formula  symmetry  system  method  result  measured
RbMgAuSe2  Cmme  -  r2SCAN+rVV10  phonon entropy at 50 K 52.0 J/(mol K); phonon entropy at 100 K 105.5 J/(mol K); phonon entropy at 200 K 177.5 J/(mol K); phonon entropy at 298 K 224.5 J/(mol K); phonon entropy at 600 K 309.5 J/(mol K); phonon entropy at 1000 K 372.5 J/(mol K)  -
BaGa2O4  P63  -  r2SCAN meta-GGA  heat capacity at constant volume (50 K) 33.6 J/(mol K); heat capacity at constant volume (100 K) 70.0 J/(mol K); heat capacity at constant volume (200 K) 112.7 J/(mol K); heat capacity at constant volume (298 K) 136.5 J/(mol K); heat capacity at constant volume (600 K) 162.4 J/(mol K); heat capacity at constant volume (1000 K) 170.1 J/(mol K)  -
ZrNbTa2Si2  P4mm  -  PBEsol+DMFT  electronic heat capacity coefficient 6.588 mJ/(mol K²)  -
Na5Y4Si4O16F  I-4  -  r2SCAN meta-GGA  phonon entropy at 50 K 30 J/(mol K); phonon entropy at 100 K 141 J/(mol K); phonon entropy at 200 K 381 J/(mol K); phonon entropy at 298 K 582 J/(mol K); phonon entropy at 600 K 1017 J/(mol K); phonon entropy at 1000 K 1374 J/(mol K)  -
Ga2Al2Sn  I4/mmm  -  r2SCAN meta-GGA  energy above the hull (EAH) 131 meV atom⁻¹; E_coh per atom 3.09 eV/atom; DOS at the Fermi level 0.31 per eV per atom; unrenormalized Sommerfeld coefficient γ0 3.65 mJ/(mol K²); crystallographic density Dx 5.22 g/cm^3; formation enthalpy with spin-orbit coupling 0.134 eV/atom  -
Sr2LaInN  P4/mmm  -  r2SCAN+rVV10  energy above the hull (EAH) 59 meV atom⁻¹; E_coh per atom 3.95 eV/atom; DOS at the Fermi level 0.34 per eV per atom; unrenormalized Sommerfeld coefficient γ0 4.05 mJ/(mol K²); crystallographic density Dx 5.20 g/cm^3  -
La3Zn2Ge4  C2/m  -  r2SCAN meta-GGA  energy above the hull (EAH) 53 meV atom⁻¹; E_coh per atom 4.12 eV/atom; DOS at the Fermi level 0.33 per eV per atom; unrenormalized Sommerfeld coefficient γ0 7.11 mJ/(mol K²); crystallographic density Dx 6.76 g/cm^3  -
Mg4CdS5  I-4m2  -  r2SCAN meta-GGA  lowest zone-centre optic mode frequency (negative when imaginary) 57.12 cm⁻¹; average linear thermal expansion coefficient at room temperature 4.121 10⁻⁶/K; Grüneisen γ(300 K) 0.475; constant-pressure heat capacity (Cp) at room temperature 221.1 J/(mol K); 298.15 K entropy 278.3 J/(mol K)  -
Sc8Ru2Au  Imm2  -  r2SCAN meta-GGA  energy above the hull (EAH) 23 meV atom⁻¹; E_coh per atom 4.84 eV/atom; DOS at the Fermi level 0.71 per eV per atom; unrenormalized Sommerfeld coefficient γ0 18.5 mJ/(mol K²); crystallographic density Dx 5.58 g/cm^3; formation enthalpy with spin-orbit coupling -0.467 eV/atom  -
M'-fergusonite ErTaO4  -  -  r2SCAN meta-GGA  heat capacity at constant volume (50 K) 19.2 J/(mol K); heat capacity at constant volume (100 K) 49.2 J/(mol K); heat capacity at constant volume (200 K) 90.0 J/(mol K); heat capacity at constant volume (298 K) 113.4 J/(mol K); heat capacity at constant volume (600 K) 138.0 J/(mol K); heat capacity at constant volume (1000 K) 145.2 J/(mol K)  -
Cr2CoGe  F-43m  (110) surface, 4.0 Å film  PBEsol+DMFT  electronic heat capacity coefficient 33.852 mJ/(mol K²)  -
Zr2NbVN4  P1  -  PBEsol+DMFT  electronic heat capacity coefficient 8.968 mJ/(mol K²)  -
B27 FeB  -  -  r2SCAN meta-GGA  energy above the hull (EAH) 20 meV atom⁻¹; DOS at the Fermi level 0.42 per eV per atom; unrenormalized Sommerfeld coefficient γ0 1.98 mJ/(mol K²); crystallographic density Dx 6.81 g/cm^3  Sommerfeld coefficient = 10.33 mJ/(mol K²), density = 6.75 g/cm³
La2OsFeSi4  Amm2  -  PBEsol+DMFT  electronic heat capacity coefficient 14.848 mJ/(mol K²)  -
CaLaSe2  I41/amd  -  r2SCAN+rVV10  energy above the hull (EAH) 53 meV atom⁻¹; E_coh per atom 5.21 eV/atom; DOS at the Fermi level 0.39 per eV per atom; unrenormalized Sommerfeld coefficient γ0 3.72 mJ/(mol K²); crystallographic density Dx 5.18 g/cm^3  -
Mg2Pd3Ag  P-3m1  -  r2SCAN meta-GGA  energy above the hull (EAH) 1 meV atom⁻¹; E_coh per atom 3.64 eV/atom; DOS at the Fermi level 0.29 per eV per atom; unrenormalized Sommerfeld coefficient γ0 4.14 mJ/(mol K²); crystallographic density Dx 8.37 g/cm^3  -
Zr2CoGe  P21/m  -  r2SCAN meta-GGA  energy above the hull (EAH) 63 meV atom⁻¹; E_coh per atom 5.59 eV/atom; DOS at the Fermi level 0.85 per eV per atom; unrenormalized Sommerfeld coefficient γ0 7.96 mJ/(mol K²); crystallographic density Dx 7.28 g/cm^3  -
Pt2Cu3Zn3  Pmmm  -  r2SCAN meta-GGA  energy above the hull (EAH) 8 meV atom⁻¹; E_coh per atom 3.79 eV/atom; DOS at the Fermi level 0.30 per eV per atom; unrenormalized Sommerfeld coefficient γ0 5.60 mJ/(mol K²); crystallographic density Dx 12.28 g/cm^3; formation enthalpy with spin-orbit coupling -0.345 eV/atom  -
Ca2LaRh  Pnma  -  r2SCAN meta-GGA  energy above the hull (EAH) 7 meV atom⁻¹; E_coh per atom 3.79 eV/atom; DOS at the Fermi level 0.55 per eV per atom; unrenormalized Sommerfeld coefficient γ0 5.20 mJ/(mol K²); crystallographic density Dx 4.26 g/cm^3  -
TiSe2  P63mc  biaxial ε∥ = +0.8%, (0001) plane  PBEsol+DMFT  electronic heat capacity coefficient 2.022 mJ/(mol K²)  -
Mg2TiGeO6  R3  -  PET-OMAD-S (machine-learned potential)  average linear thermal expansion coefficient at room temperature 8.428 10⁻⁶/K; Grüneisen γ(300 K) 1.395; constant-pressure heat capacity (Cp) at room temperature 185.9 J/(mol K); 298.15 K entropy 151.7 J/(mol K)  -
ordered Hf0.5Zr0.5B2  Pmmm  -  r2SCAN meta-GGA  energy above the hull (EAH) 0.0 meV atom⁻¹; E_coh per atom 7.20 eV/atom; DOS at the Fermi level 0.09 per eV per atom; unrenormalized Sommerfeld coefficient γ0 0.66 mJ/(mol K²); crystallographic density Dx 8.59 g/cm^3; formation enthalpy with spin-orbit coupling -1.065 eV/atom  -
YRuB4  Pbam  -  r2SCAN meta-GGA  energy above the hull (EAH) 0.0 meV atom⁻¹; E_coh per atom 6.55 eV/atom; DOS at the Fermi level 0.13 per eV per atom; unrenormalized Sommerfeld coefficient γ0 1.92 mJ/(mol K²); crystallographic density Dx 6.37 g/cm^3  -
Au2PuBr6  C2/c  -  r2SCAN+rVV10  energy above the hull (EAH) 72 meV atom⁻¹; E_coh per atom 3.11 eV/atom; DOS at the Fermi level 0.54 per eV per atom; unrenormalized Sommerfeld coefficient γ0 11.34 mJ/(mol K²); crystallographic density Dx 6.55 g/cm^3; formation enthalpy with spin-orbit coupling -0.858 eV/atom  -
Mg5Ag3  I4/mmm  -  r2SCAN meta-GGA  energy above the hull (EAH) 21 meV atom⁻¹; E_coh per atom 2.30 eV/atom; DOS at the Fermi level 0.24 per eV per atom; unrenormalized Sommerfeld coefficient γ0 4.64 mJ/(mol K²); crystallographic density Dx 4.90 g/cm^3  -
Ni3Rh13  Amm2  -  r2SCAN meta-GGA  energy above the hull (EAH) 33 meV atom⁻¹; E_coh per atom 5.26 eV/atom; DOS at the Fermi level 1.20 per eV per atom; unrenormalized Sommerfeld coefficient γ0 45.1 mJ/(mol K²); crystallographic density Dx 11.84 g/cm^3  -
SrMgTiPt2  I-4m2  -  PBEsol+DMFT  electronic heat capacity coefficient 11.835 mJ/(mol K²)  -
Ag5RhCo6Al4  Fmm2  -  PBEsol+DMFT  electronic heat capacity coefficient 289.0 mJ/(mol K²)  -
V3Cr3B4  Amm2  -  r2SCAN meta-GGA  energy above the hull (EAH) 90 meV atom⁻¹; E_coh per atom 5.47 eV/atom; DOS at the Fermi level 0.42 per eV per atom; unrenormalized Sommerfeld coefficient γ0 9.8 mJ/(mol K²); crystallographic density Dx 6.31 g/cm^3  -
Fr2NaI  P4/mmm  -  r2SCAN+rVV10  energy above the hull (EAH) 59 meV atom⁻¹; DOS at the Fermi level 0.33 per eV per atom; unrenormalized Sommerfeld coefficient γ0 3.12 mJ/(mol K²); crystallographic density Dx 4.15 g/cm^3; formation enthalpy with spin-orbit coupling -0.810 eV/atom  -
rock-salt YP  Fm-3m  -  r2SCAN meta-GGA  heat capacity at constant volume (50 K) 9.0 J/(mol K); heat capacity at constant volume (100 K) 26.0 J/(mol K); heat capacity at constant volume (200 K) 41.2 J/(mol K); heat capacity at constant volume (298 K) 45.6 J/(mol K); heat capacity at constant volume (600 K) 48.8 J/(mol K); heat capacity at constant volume (1000 K) 49.4 J/(mol K)  -
Rh2ZnAl  Fm-3m  under uniaxial strain of -1% in the [001] direction  PBEsol+DMFT  electronic heat capacity coefficient 2.828 mJ/(mol K²)  -